DFT (r2SCAN) gives sanmartinite (ZnWO4) a calculated bandgap energy of 3.29 eV.

mTASK predicts that Ga2 Hf6 Rh1 (P-62m) has a calculated bandgap energy of 0.00 eV.